Simulation summary

crystal; space group; case; functional; volume [Å³/atom]
Hf2Ti3NbN6; No. 164; -; PET-MAD-S 1.6 (machine-learned potential); 10
CdInAsTe; No. 26; -; r2SCAN+rVV10; 31
CsRb2Ag3Sb2; No. 166; -; PBEsol+D3; 32
MnSbS2; R-3m; -; r2SCAN; 21
Cs3IrF6; C2/m; -; r2SCAN; 22
cubic SrHfO3; Pm-3m; at 10 GPa; MACE-MPA-0 (machine-learned potential); 13
RbNi4Pb4Bi8; P21; -; r2SCAN; 33
ordered HgS0.25Se0.75; No. 25; -; Stillinger-Weber (force field); 27